DFT results

- Au(111) (Fm-3m)/MgAl2Se4(0001) (R-3m), coincidence cell 2: r2SCAN+rVV10 (remark: this method failed a lab check: work of separation) work of separation 0.442 J/m²
- SnO(001) (P4/nmm)/La4Ti3O12(10-14) (R-3): r2SCAN+rVV10 work of separation 0.48 J/m², shortest distance across 2.18 Å, interface dipole 0.96 eV
- VP(10-10) (P6_3/mmc)/VN(100) (Fm-3m): r2SCAN+rVV10 work of separation 1.74 J/m², shortest distance across 1.69 Å, contact potential 1.08 eV
- P63/mmc BN(0001) on Pmc21 AlGaN2(010) [wurtzite (10-10)]: r2SCAN+rVV10 work of separation 0.438 J/m², shortest distance across 1.69 Å, interface dipole 0.0418 eV
- Zr(0001) (P6_3/mmc)/Ga(100) (Cmce): r2SCAN+rVV10 work of separation 3.16 J/m², shortest distance across 2.73 Å, contact potential -0.179 eV
- Ge(100) (Fd-3m)/MoS2(0001) (R3m): r2SCAN+rVV10 work of separation 0.426 J/m², shortest distance across 2.63 Å, interface dipole -0.288 eV
- MgF2(101) (P4_2/mnm)/BaI2(001) (Pnma): r2SCAN+rVV10 work of separation 0.449 J/m², shortest distance across 2.69 Å, interface dipole 0.152 eV
- rock salt-structured LiF(001)–Au(001) interface: r2SCAN+rVV10 (remark: this method failed a lab check: a work of adhesion's change between two substrates) work of separation 0.41 J/m², work of adhesion (at most twice the metal's surface energy) 0.41 J/m², contact angle 135 degrees